formula & symmetry & functional & adsorption energy of whole N2 in r2SCAN [eV] \\
\hline
LaIr₃B (001) & No. 8 & r2SCAN meta-GGA & -1.84 \\